Calculated properties

Calculations on NaCu<sub>3</sub>O<sub>4</sub> in Pm-3n, #223 with GGA-PBE yield a net magnetic moment of 0.00 μB/formula unit.